Calculated properties

Task: estimate the HSE06 fit to orders result for Fe3GaO4F4 (space group Pmc21) (transition: Néel).
Answer: Curie-Weiss temperature from HSE06 energy mapping -743 K